In<sub>2</sub>Li<sub>2</sub>STe<sub>3</sub> [C2, no. 5] / PET-OMAD-S (machine-learned potential) / unit cell volume 472.1 Å³ / number of atoms in the cell 16
BeH<sub>7</sub>KOs [P-1, no. 2] / r2SCAN / unit cell volume (Z = 2) 222.8 Å³
BaO<sub>6</sub>SrTi<sub>2</sub> [Fm-3m, no. 225] / HSEsol / unit cell volume 477.2 Å³ / number of atoms in the cell 40 / volume per atom 11.93 Å³
Cu<sub>2</sub>ORb<sub>2</sub>Se [Amm2, no. 38] / LDA / unit cell volume (Z = 2) 312.8 Å³
GaInSb<sub>2</sub> [R-3m, no. 166] / PET-MAD-S 1.6 (machine-learned potential) / unit cell volume (hexagonal axes, 12 atoms) 309.3 Å³
rhombohedral BiAlO3 [R3c] / PET-MAD-S 1.6 (machine-learned potential) / unit cell volume (hexagonal axes, 30 atoms) 332.2 Å³
Hf<sub>3</sub>O<sub>7</sub> [P2<sub>1</sub>/m, no. 11] / r2SCAN+rVV10 / unit cell volume 224.2 Å³ / number of atoms in the cell 20 / volume per atom 11.21 Å³
rock salt SrTe / rev-vdW-DF2 / unit cell volume 299.2 Å³ / number of atoms in the cell 8 / volume per atom 37.40 Å³
IBr3 [P-1] / rev-vdW-DF2 / unit cell volume (Z = 2) 273.1 Å³
Cl<sub>4</sub>InMoO [C2, no. 5] / rVV10 / unit cell volume 332.2 Å³ / number of atoms in the cell 14 / volume per atom 23.73 Å³
HfSi<sub>2</sub>Ta<sub>3</sub> [Fmm2, no. 42] / r2SCAN / unit cell volume 396.7 Å³ / number of formula units Z 4 / volume per atom 16.53 Å³
Cs<sub>3</sub>Po<sub>2</sub>TaTe<sub>2</sub> [Fmm2, no. 42] / r2SCAN+rVV10 / unit cell volume 1547 Å³ / number of formula units Z 4
In<sub>2</sub>S<sub>3</sub> [Pbcn, no. 60] / HSE06 / unit cell volume (Z = 4) 428.6 Å³
S<sub>3</sub>SeW<sub>2</sub> [P-3m1, no. 164] / MACE-MPA-0+D3(BJ) (machine-learned potential) / unit cell volume 221.8 Å³ / number of formula units Z 2
HfIr<sub>2</sub>Sc<sub>2</sub> [P-3m1, no. 164] / r2SCAN / unit cell volume (5 atoms) 98.51 Å³ / volume per atom 19.70 Å³
Br<sub>4</sub>Cl<sub>2</sub>Cs<sub>3</sub>Rb<sub>3</sub> [C2, no. 5] / vdW-DF2 / unit cell volume (Z = 2) 1067 Å³
In<sub>2</sub>NP [P-4m2, no. 115] / RPBE / unit cell volume (4 atoms) 85.11 Å³
V5WC3 [P3m1] / HSE06 / unit cell volume (Z = 1) 97.27 Å³ / volume per atom 10.81 Å³
α-As2Te3 [C2/m] / rev-vdW-DF2 / unit cell volume 575.0 Å³ / number of formula units Z 4
Ag<sub>4</sub>Bi<sub>3</sub>InSb<sub>4</sub> [Pm, no. 6] / PBEsol / unit cell volume (12 atoms) 289.4 Å³
Zr2Al [P-62m] / PBEsol / unit cell volume 122.7 Å³ / number of formula units Z 2
Co<sub>6</sub>TaV [P-6m2, no. 187] / r2SCAN / unit cell volume 89.07 Å³ / number of formula units Z 1
IrNiSi<sub>2</sub> [Pmc2<sub>1</sub>, no. 26] / r2SCAN-L / unit cell volume 106.5 Å³ / number of atoms in the cell 8
Cd<sub>2</sub>F<sub>8</sub>MoNa [Cmmm, no. 65] / r2SCAN+U / unit cell volume (24 atoms) 352.6 Å³